Simulation summary

Crystal, Space group, Case, Method, Remark, Result
VS2, P-6m2, -, r2SCAN+rVV10, -, magnitude of the S quadrupole coupling constant 9.02 MHz; highest NQR transition frequency for S 4.51 MHz
Mg2ZnCdPt2O8, Imm2, "+1% [010] uniaxial strain, lateral dimensions fixed", HSE06, -, calculated E_g 2.70 eV
Al2O(P2O7), C2/c, -, r2SCAN, -, net spin moment 0.00 μB per atom
Sr2Pt3Zn4, Cmce, -, r2SCAN, -, V_zz at the Sr nucleus 2.13 ×10²¹ V/m²; asymmetry parameter of the electric field gradient at Sr 0.61; magnitude of the Sr quadrupole coupling constant 15.7 MHz; highest NQR transition frequency for Sr 2.53 MHz
HfO2 (hafnium oxide), Pca21, Cd-for-Hf substitution, DD-RSH-CAM, further charges may be stable, E(0/−2) - E_VBM 1.79 eV; E_CBM - E(0/−2) 5.39 eV
Mo1.476Nb0.524C, P-31m, random alloy, r2SCAN, -, avg. NN spacing (Mo–C) 2.12 Å; avg. NN spacing (Nb–C) 2.16 Å
Fr2NaYF6, Fm-3m, -, r2SCAN, -, E_f -3.56 eV per atom
TiTaV4, F-43m, -, r2SCAN, -, number of electrons in occupied 3d states per Ti atom 2.8; normalized first moment of the occupied Ti 3d projected density of states about E_F -0.91 eV; number of electrons in occupied 5d states per Ta atom 4.1; normalized first moment of the occupied Ta 5d projected density of states about E_F -1.29 eV; number of electrons in occupied 3d states per V atom 4.0; normalized first moment of the occupied V 3d projected density of states about E_F -1.13 eV
CaAg2SnS4, I222, -, r2SCAN, -, hole effective mass along c 0.28 m_0; effective mass of holes in the a direction 0.49 m_0; hole effective mass along the b axis 1.4 m_0
CaMoN3, C2/m, electrons, HSE06+SOC, -, thermopower at 300 K for a doping level of 1e+18 cm⁻³ -712 μV/K; thermopower at 300 K for a doping level of 1e+19 cm⁻³ -514 μV/K; thermopower at 300 K for a doping level of 1e+20 cm⁻³ -319 μV/K; thermopower at 300 K for a doping level of 1e+21 cm⁻³ -145 μV/K
C9H8BrNO2, P-1, -, r2SCAN+rVV10, -, single-crystal elastic constant C11 23.5 GPa; single-crystal elastic constant C12 8.0 GPa; single-crystal elastic constant C13 21.8 GPa; single-crystal elastic constant C22 16.2 GPa; single-crystal elastic constant C23 6.2 GPa; single-crystal elastic constant C33 34.6 GPa
Cs2LiPuBr6, P-3m1, -, r2SCAN+rVV10 shifted to the HSE06 gap, -, n(E ⊥ c) at 589 nm 1.73; refractive index n_c at 589 nm 1.76
BaCu2O4, I41/a, conduction electrons, r2SCAN+SOC, "The undoped crystal's own electrons and holes change the coefficient by 10 μV/K or more up to 10¹⁸ per cm³ at 600 K and up to 10²⁰ at 900 K, and the second set's often at heavier doping and lower temperature too. Those values, of which some even have their sign reversed, hang on the gap, and on giving electrons and holes the same relaxation time. r2SCAN usually makes a gap too narrow. HSE06 gives these bands a gap of 2.22 eV; The electrons are so heavy that they may hop rather than move in bands, which the calculation assumes", thermopower at 600 K for a doping level of 1e+18 cm⁻³ -647 μV/K; thermopower at 600 K for a doping level of 1e+19 cm⁻³ -680 μV/K; thermopower at 600 K for a doping level of 1e+20 cm⁻³ -485 μV/K; thermopower at 600 K for a doping level of 1e+21 cm⁻³ -286 μV/K
AcCuPuO6, C2, -, r2SCAN, -, electron DOS effective mass 18 m_0; conduction band effective density of states N_c at 300 K 1.8e+21 cm^-3; energy distance to the next-lowest conduction band with the same spin orientation 0.10 eV; valence-band hole effective mass 7.0 m_0; valence-band density-of-states effective mass 11 m_0; N_V (300 K) 9.6e+20 cm^-3
Pd2Pt3Ga2, C2/m, -, r2SCAN, -, small-sphere absorption in water over the 400–700 nm range 18 μm²/μm³; small-sphere absorption in water over the 700–1350 nm range 4.9 μm²/μm³
Np2TcIr3P4, P-4m2, neptunium-237 Mössbauer spectra, r2SCAN, -, Np Mössbauer isomer shift with respect to NpAl2 21 mm/s
Ti2N2O, I4/mmm, -, PBEsol, -, min. optical phonon freq. at Γ (imag. as negative) 201.9 cm⁻¹
AgRbBi2S4, C2, -, HSE06, -, calculated E_g 1.88 eV
hexagonal C(0001) on top of TlF3(010), -, -, r2SCAN+rVV10 with HSE06 band edges, this method failed a lab check: a barrier's change between two metals on one substrate, n-type barrier height -0.329 eV; p-type barrier height 3.57 eV
Mg3NiO4, Pm-3m, "ε_[110] = -3%, uniaxial", HSE06, -, atomic volume 9.0 Å^3/atom
CuAu-ordered GaAlN2, -, -, r2SCAN, -, mean Ga on-site force constant 308 N/m; mean Al on-site force constant 347 N/m; mean N on-site force constant 328 N/m
BaSr3Zr4O12, Pm, conduction electrons, r2SCAN+SOC, -, thermopower at 900 K for a doping level of 1e+18 cm⁻³ -712 μV/K; thermopower at 900 K for a doping level of 1e+19 cm⁻³ -514 μV/K; thermopower at 900 K for a doping level of 1e+20 cm⁻³ -321 μV/K; thermopower at 900 K for a doping level of 1e+21 cm⁻³ -151 μV/K
C10H16Ag2I4N4, P-1, -, HSE06, -, calculated E_g 3.79 eV
La3BO3N2, Pnma, antisite N on the B sublattice, r2SCAN with HSE06 band edges, further charges may be stable, 0–0 transition energy for electron capture starting from charge state +1 1.30 eV; Franck-Condon shift d_FC for capture of an electron by a center of charge +1 1.08 eV; average phonon energy for electron capture in charge state +1 83 meV; lower-bound Huang-Rhys factor for capture of an electron by the defect with charge +1 13.0; classical barrier height E_b for radiationless electron capture at defect charge +1 0.01 eV